* CsAuPSeS2 in #12: r2SCAN+rVV10 energy above hull 2 meV/atom, cohesive energy 3.51 eV/atom, density 5.01 g/cm³, formation energy with spin-orbit coupling -0.674 eV/atom